Computed values

With DFT (r2SCAN), we obtain for LaPt3Si (P4mm) an enthalpy of formation of -1.2 eV atom⁻¹. With HSE06@PBE, we obtain for Zr3Si3N8 (No. 146) a calculated band gap of 3.9 eV. Calculations on SrCa4O5 (No. 166) with hybrid DFT (HSE06) yield a calculated band gap of 5.1 eV. Calculations on SrCaMnP2 (Cc) with a study of an altermagnet's splitting in HSE06 (with r2SCAN's k-mesh correction) (remark: from a coarse k-mesh) yield an average altermagnetic spin splitting (HSE06) of 0.038 eV. Calculations on Ba2ThO4 (No. 55) with DFT (r2SCAN) yield a ρ_calc of 7.01 g/cm3, an energy relative to the most stable decomposition products of -19 meV/atom and a cohesion energy of 6.44 eV atom⁻¹. Calculations on Sc2AgAl (No. 225) with DFT (PBE) yield an enthalpy of formation of -0.4 eV atom⁻¹. Calculations on rhombohedral Sb (No. 166) (-1% (0001) biaxial strain) with DFT (PBEsol) (remark: doubtful: the k-mesh, or the interpolation on it, may be too coarse) yield a density of electronic states g(E) within roughly 0.2 eV on either side of the Fermi level of 0.093 states/eV per atom. Calculations on C15 YIr2 (Fd-3m) with DFT (r2SCAN) yield a density of electronic states g(E) within roughly 0.2 eV on either side of the Fermi level of 0.559 states/eV per atom, an orientationally averaged unscreened plasma frequency of 2.531 eV and a bulk resistivity × MFP, directional mean of 25.51 10⁻¹⁶ Ω m².